Calculated properties

r²SCAN+U run on CdMn2SnO6 in R3 finished: mean Bader basin volume (Cd) = 14.1 Å³, mean Bader basin volume (Mn) = 8.2 Å³, mean Bader basin volume (Sn) = 10.4 Å³, mean Bader basin volume (O) = 12.4 Å³
r²SCAN+rVV10 run on α-N2O4 finished: mean Bader basin volume (N) = 6.6 Å³, mean Bader basin volume (O) = 14.7 Å³
DFT-r2SCAN run on Mg-Zn-In compound Mg2ZnIn8 in No. 123 finished: mean Bader basin volume (Mg) = 8.5 Å³, mean Bader basin volume (Zn) = 18.6 Å³, mean Bader basin volume (In) = 28.8 Å³
DFT-r2SCAN run on Pr6Fe13Pb in I4/mcm finished: mean Bader basin volume (Pr) = 25.9 Å³, mean Bader basin volume (Fe) = 15.3 Å³, mean Bader basin volume (Pb) = 43.6 Å³
r²SCAN+rVV10 run on Cd2Na2Se2S in No. 12 finished: mean Bader basin volume (Na) = 10.4 Å³, mean Bader basin volume (Cd) = 21.2 Å³, mean Bader basin volume (Se) = 40.2 Å³, mean Bader basin volume (S) = 35.8 Å³
DFT-r2SCAN run on Y-Zn-Sn compound Y2Zn3Sn3 in No. 47 finished: mean Bader basin volume (Y) = 16.2 Å³, mean Bader basin volume (Zn) = 19.7 Å³, mean Bader basin volume (Sn) = 27.7 Å³
DFT-r2SCAN run on Ta-Cr-Rh compound Ta6CrRh in No. 139 finished: mean Bader basin volume (Ta) = 16.6 Å³, mean Bader basin volume (Cr) = 13.6 Å³, mean Bader basin volume (Rh) = 19.6 Å³
DFT-r2SCAN run on Mn-Sn compound Mn3Sn2 in No. 166 finished: mean Bader basin volume (Mn) = 14.0 Å³, mean Bader basin volume (Sn) = 26.1 Å³
DFT-r2SCAN run on calcium indium oxide (CaIn2O4) in No. 63 finished: mean Bader basin volume (Ca) = 11.4 Å³, mean Bader basin volume (In) = 11.7 Å³, mean Bader basin volume (O) = 13.4 Å³
DFT-r2SCAN run on ordered Cd0.25Zn0.75Se in No. 215 finished: mean Bader basin volume (Cd) = 21.4 Å³, mean Bader basin volume (Zn) = 15.0 Å³, mean Bader basin volume (Se) = 31.8 Å³
r²SCAN+rVV10 run on silver mercury palladium chloride (Ag2HgPdCl6) in No. 2 finished: mean Bader basin volume (Ag) = 18.6 Å³, mean Bader basin volume (Hg) = 22.3 Å³, mean Bader basin volume (Pd) = 16.6 Å³, mean Bader basin volume (Cl) = 26.2 Å³
DFT-r2SCAN run on magnesium rhodium palladium boride (MgRhPd2B) in No. 123 finished: mean Bader basin volume (Mg) = 6.0 Å³, mean Bader basin volume (Rh) = 19.6 Å³, mean Bader basin volume (Pd) = 19.1 Å³, mean Bader basin volume (B) = 6.1 Å³
r²SCAN+U run on Mg30ZnNiO32 in P4/mmm finished: mean Bader basin volume (Mg) = 4.4 Å³, mean Bader basin volume (Zn) = 8.5 Å³, mean Bader basin volume (Ni) = 8.7 Å³, mean Bader basin volume (O) = 13.9 Å³
DFT-r2SCAN run on rhodium zinc boride (Rh8Zn5B4) in No. 65 finished: mean Bader basin volume (Rh) = 15.1 Å³, mean Bader basin volume (Zn) = 10.8 Å³, mean Bader basin volume (B) = 7.0 Å³
r²SCAN+U run on potassium thallium copper fluoride (K3TlCu2F9) in No. 5 finished: mean Bader basin volume (K) = 19.2 Å³, mean Bader basin volume (Tl) = 20.1 Å³, mean Bader basin volume (Cu) = 8.9 Å³, mean Bader basin volume (F) = 14.6 Å³
DFT-r2SCAN run on palladium sulfide (PdS2) in No. 58 finished: mean Bader basin volume (Pd) = 16.1 Å³, mean Bader basin volume (S) = 18.6 Å³
r²SCAN+rVV10 run on K6TeCl4 in Cmcm finished: mean Bader basin volume (K) = 22.8 Å³, mean Bader basin volume (Te) = 68.1 Å³, mean Bader basin volume (Cl) = 39.9 Å³
DFT-r2SCAN run on Zr-Al-Sn compound Zr5AlSn2 in No. 140 finished: mean Bader basin volume (Zr) = 18.3 Å³, mean Bader basin volume (Al) = 22.5 Å³, mean Bader basin volume (Sn) = 30.4 Å³
r²SCAN+U run on CrP2O6 in No. 15 finished: mean Bader basin volume (Cr) = 10.8 Å³, mean Bader basin volume (P) = 2.9 Å³, mean Bader basin volume (O) = 16.0 Å³
DFT-r2SCAN run on BaAcMnS4 in Cmcm finished: mean Bader basin volume (Ba) = 25.4 Å³, mean Bader basin volume (Mn) = 9.6 Å³, mean Bader basin volume (Ac) = 25.2 Å³, mean Bader basin volume (S) = 27.7 Å³
DFT-r2SCAN run on Zr-Nb-Mn compound Zr5NbMn6 in No. 71 finished: mean Bader basin volume (Zr) = 17.5 Å³, mean Bader basin volume (Nb) = 18.1 Å³, mean Bader basin volume (Mn) = 19.4 Å³
DFT-r2SCAN run on Ag2InAl2 in P4/mbm finished: mean Bader basin volume (Ag) = 22.1 Å³, mean Bader basin volume (In) = 22.3 Å³, mean Bader basin volume (Al) = 14.0 Å³
DFT-r2SCAN run on Al3CuSc2YGe2 in No. 38 finished: mean Bader basin volume (Y) = 15.4 Å³, mean Bader basin volume (Sc) = 11.9 Å³, mean Bader basin volume (Cu) = 23.6 Å³, mean Bader basin volume (Al) = 13.4 Å³, mean Bader basin volume (Ge) = 29.4 Å³
DFT-r2SCAN run on Pr-Ag-Sn compound Pr3Ag4Sn4 in No. 71 finished: mean Bader basin volume (Pr) = 22.8 Å³, mean Bader basin volume (Ag) = 22.0 Å³, mean Bader basin volume (Sn) = 28.7 Å³
r²SCAN+rVV10 run on Li2SbBr6 in Pnnm finished: mean Bader basin volume (Li) = 3.9 Å³, mean Bader basin volume (Sb) = 17.8 Å³, mean Bader basin volume (Br) = 36.2 Å³
DFT-r2SCAN run on DyIr2Si2 in P4/nmm finished: mean Bader basin volume (Dy) = 15.3 Å³, mean Bader basin volume (Ir) = 23.4 Å³, mean Bader basin volume (Si) = 10.2 Å³
r²SCAN+rVV10 run on tin fluoride (SnF4) in No. 68 finished: mean Bader basin volume (Sn) = 9.0 Å³, mean Bader basin volume (F) = 12.2 Å³
r²SCAN+rVV10 run on barium lanthanum zinc selenide (Ba2LaZnSe5) in No. 36 finished: mean Bader basin volume (Ba) = 26.8 Å³, mean Bader basin volume (La) = 22.1 Å³, mean Bader basin volume (Zn) = 14.7 Å³, mean Bader basin volume (Se) = 35.5 Å³
DFT-r2SCAN run on Ti-Ta-Mo compound Ti3Ta2Mo3 in No. 71 finished: mean Bader basin volume (Ti) = 10.8 Å³, mean Bader basin volume (Ta) = 18.4 Å³, mean Bader basin volume (Mo) = 20.9 Å³
r²SCAN+rVV10 run on C13H17ClN2O in No. 2 finished: mean Bader basin volume (C) = 9.1 Å³, mean Bader basin volume (H) = 6.2 Å³, mean Bader basin volume (O) = 13.5 Å³, mean Bader basin volume (N) = 13.5 Å³, mean Bader basin volume (Cl) = 33.9 Å³
r²SCAN+rVV10 run on silver rhenium chloride (Ag2ReCl7) in No. 15 finished: mean Bader basin volume (Ag) = 20.5 Å³, mean Bader basin volume (Re) = 12.8 Å³, mean Bader basin volume (Cl) = 27.5 Å³
DFT-r2SCAN run on Sc6CP3 in No. 14 finished: mean Bader basin volume (Sc) = 12.1 Å³, mean Bader basin volume (C) = 20.1 Å³, mean Bader basin volume (P) = 29.7 Å³